Compound	Space group	Method	Result
Ba16Ti7SnSe32	Cm	HSEsol	unit cell volume 3425 Å³; number of atoms in the cell 112
MoRh3Zn2	P4/mmm	DFT (r2SCAN)	unit cell volume 82.28 Å³; number of formula units Z 1
fcc aluminum	-	PW91	unit cell volume 66.46 Å³; number of atoms in the cell 4
Nb2PdS6	C2/m	r²SCAN+D3(BJ)	unit cell volume (18 atoms) 346.9 Å³
Al4GaP3Se3	Pmm2	SCAN+rVV10	unit cell volume (Z = 1) 244.0 Å³
Ti2Co2Cu	P4/mbm	HSEsol	unit cell volume 125.5 Å³; number of formula units Z 2
CaRhSn	P4/nmm	SevenNet-l3i5 (machine-learned potential)	unit cell volume (6 atoms) 144.1 Å³
YRuRhAs2	I-4m2	PET-MAD-S 1.6 (machine-learned potential)	unit cell volume 175.5 Å³; number of formula units Z 2
Hg4Te3S	P-4m2	r²SCAN+rVV10	unit cell volume 258.3 Å³; number of atoms in the cell 8
SrCa4Ag2	P21/m	DFT (PBEsol)	unit cell volume 459.3 Å³; number of formula units Z 2
WTiZrSnS8	P-1	PET-MAD-S 1.6 (machine-learned potential)	unit cell volume 263.9 Å³; number of atoms in the cell 12
Ge2Si	I-4m2	DFT-LDA	unit cell volume (12 atoms) 251.8 Å³; volume per atom 20.98 Å³
Zr4Mo7O28(SO4)	P1	r²SCANh	unit cell volume (44 atoms) 572.9 Å³
thorium	Pm-3n	DFT (PBE)	unit cell volume 262.2 Å³; number of atoms in the cell 8
Pd2CuSn4	R-3m	DFT (PBEsol)	unit cell volume (hexagonal axes, 21 atoms) 429.3 Å³
TlScSe2	P63/mmc	hybrid DFT (HSE06)	unit cell volume (Z = 2) 209.3 Å³; volume per atom 26.16 Å³
Y2Co2RhPb	C2/m	DFT (PBEsol)	unit cell volume (Z = 2) 213.1 Å³; volume per atom 17.76 Å³
TaTiRu2Co2	Imm2	SevenNet-l3i5 (machine-learned potential)	unit cell volume 166.4 Å³; number of formula units Z 2; volume per atom 13.87 Å³
KSnSb	P63mc	r²SCAN+rVV10	unit cell volume 215.6 Å³; number of formula units Z 2; volume per atom 35.94 Å³
Ga2SiTe	I-42d	PET-OMat-S+D3(BJ) (machine-learned potential)	unit cell volume (Z = 4) 410.8 Å³
C15 TaCo2	-	DFT (PBE)	unit cell volume (24 atoms) 304.3 Å³
Hg3STe2	Cmc21	DFT (PBEsol)	unit cell volume 747.3 Å³; number of formula units Z 4; volume per atom 31.14 Å³
anatase-type zirconium oxide	-	PET-OMAD-S (machine-learned potential)	unit cell volume 169.9 Å³; number of formula units Z 4
Ca2ZnCd3Ga2Al2	C2	PET-OMat-S (machine-learned potential)	unit cell volume 444.0 Å³; number of atoms in the cell 20; volume per atom 22.20 Å³